First-principles data

| Crystal | Space group | Case | Method | Remark | Result |
|---|---|---|---|---|---|
| Ba2In2O5 | Ima2 | - | DFT-r2SCAN | - | ∂Eg/∂p 8.3 meV/GPa; computed band gap volume deformation potential -0.86 eV; computed slope of the minimum direct gap vs. ln(V/V0) -0.86 eV; hydrostatic bulk modulus 103 GPa |
| La4InSn3 | Pmm2 | - | DFT-r2SCAN | - | N_5d(EF) of La in states/(eV·La atom) 0.86; N_4f(EF) of La in states/(eV·La atom) 0.061; N_5s(EF) of In in states/(eV·In atom) 0.017; N_5p(EF) of In in states/(eV·In atom) 0.28; N_5s(EF) of Sn in states/(eV·Sn atom) 0.011; N_5p(EF) of Sn in states/(eV·Sn atom) 0.23 |
| NaTi2V3O12 | R-3c | - | r²SCAN shifted to the HSE06 gap | - | direct absorption onset at α = 1 μm⁻¹ 3.89 eV; computed onset energy in excess of the band gap Eg 0.30 eV; direct absorption onset at α = 10 μm⁻¹ 4.26 eV; α_dir(589 nm) 0.00 per μm; ideal solar cell efficiency for a 0.5 μm thick absorber with direct absorption only 0.2 % |
| orthorhombic Ba3CaO4 | Amm2, no. 38 | electrons as charge carriers | HSE06 + spin-orbit coupling | - | absolute Seebeck coefficient S(T = 600 K) at doping level N = 1e+18 cm⁻³ -580 μV/K; absolute Seebeck coefficient S(T = 600 K) at doping level N = 1e+19 cm⁻³ -384 μV/K; absolute Seebeck coefficient S(T = 600 K) at doping level N = 1e+20 cm⁻³ -205 μV/K; absolute Seebeck coefficient S(T = 600 K) at doping level N = 1e+21 cm⁻³ -88 μV/K |
| Au3IrOF4 | P-1 | - | DFT-r2SCAN | - | mass per unit volume 10.41 g cm⁻³; E_hull (compound itself excluded from the hull) 2 meV atom⁻¹; E_coh 3.60 eV atom⁻¹; DOS at the Fermi level 0.23 per eV per atom |
| orthorhombic YAgZn2 | Cmcm, no. 63 | - | DFT-r2SCAN | - | shear modulus 23.6 GPa; Young's modulus E 64.8 GPa; Poisson's ratio 0.37; mass per unit volume 7.17 g cm⁻³; hydrostatic bulk modulus 83.4 GPa; universal anisotropic index 1.7 |
| rhombohedral CdSnF6 | R-3, no. 148 | temperature: 300 | Boltzmann equation in PET-OMat, on a structure that the potential relaxed and DFT didn't | - | average lattice thermal conductivity at room temperature from the Boltzmann transport equation with a machine-learned potential 1.89 W/(m·K); BTE-calculated κ_latt in the direction of easiest heat flow at room temperature (ML interatomic potential) 2.34 W/(m·K); lowest principal lattice thermal conductivity (LTC) at room temperature from a phonon BTE calculation with a machine learning potential (MLP) 1.67 W/(m·K); max/min LTC anisotropy at room temperature (MLIP-BTE) 1.40; direction-averaged LTC in the isotopically pure limit at room temperature (MLP-based phonon BTE) 1.90 W/(m·K); avg. phonon linewidth/frequency (300 K, BTE, ML potential) 6.46 % |
| tetragonal ZnCoS2 | P-4m2, no. 115 | temperature: 300, mass of: Co, mass: 9.0 | Boltzmann equation in r²SCAN+rVV10, with Co's mass set to 9 | without scattering by spins | directionally averaged κL at room temperature from the r2SCAN phonon BTE with one element's mass altered 28.72 W/(m·K); lattice thermal conductivity along the most conductive direction at room temperature (BTE, r2SCAN, atomic mass of one element changed) 32.12 W/(m·K); minimum over directions of the lattice thermal conductivity κl at room temperature from r2SCAN Boltzmann transport with mass substitution on one element 21.93 W/(m·K); lattice thermal conductivity anisotropy κ_max/κ_min at room temperature with one element's mass changed (BTE, r2SCAN) 1.46; r2SCAN BTE isotope-pure κph at room temperature, averaged over directions, with one element assigned a different mass 31.15 W/(m·K); BTE-calculated LTC along the a axis at room temperature using r2SCAN with one element assigned a different mass 32.12 W/(m·K) |
| orthorhombic AgAu2Zn3 | Cmmm, no. 65 | - | DFT-r2SCAN | - | color coordinate L* 87; CIELAB red-green coordinate a* 3; CIELAB b* 6; CIELAB chroma C* 7 |
| rhombohedral NiBr3 | R-3, no. 148 | - | r²SCAN+U+rVV10 | - | computed energy gap 0.0 eV |
| tetragonal Hf4FeCo | I422, no. 97 | - | DFT-r2SCAN | - | bare plasma frequency ωpl 2.40 eV; root-mean-square Fermi velocity 2.38 ×10⁵ m/s; figure of merit ρ0λ 23.3 ×10⁻¹⁶ Ω m²; minimum plasma frequency 2.26 eV; highest plasma frequency ωp in any direction 2.47 eV; product of bulk resistivity and mean free path (ρ0λ) along the optimal axis 23.3 ×10⁻¹⁶ Ω m² |
| monoclinic C4H5GdN2O7S | P21/c, no. 14 | - | DFT-HSE06 | - | computed energy gap 4.8 eV |
| rock-salt zinc(II) oxide | - | H at an interstitial site (H_i) | the study of a defect (r²SCAN, against HSE06's band edges) | - | defect formation energy at mid-gap under the most favorable growth conditions 0.87 eV |
| Rb4NaHg3F12 | Im-3m | - | DFT-HSE06 | - | maximum absolute local magnetic moment on Hg (atomic-sphere integration) 0.12 μB |
| Ca3(BO3)2 | Pnnm | - | r²SCAN shifted to the HSE06 gap | - | direct absorption onset at α = 1 μm⁻¹ 6.79 eV; computed onset energy in excess of the band gap Eg 0.59 eV; direct absorption onset at α = 10 μm⁻¹ 7.25 eV; α_dir(589 nm) 0.00 per μm; ideal solar cell efficiency for a 0.5 μm thick absorber with direct absorption only 0.0 % |
| HgSn2As2 | R-3m | - | r²SCAN+rVV10 | - | signed spin polarisation of the current (majority +, minority −) 0.00 %; RMS Fermi velocity vF,rms 9.87 10⁵ m/s; smallest principal plasma frequency 4.32 eV; resistivity–MFP product 17.9 10⁻¹⁶ Ω m²; resistivity–mean free path product along the most favorable axis 15.7 10⁻¹⁶ Ω m²; resistivity × electron MFP, worst axis 24.7 10⁻¹⁶ Ω m² |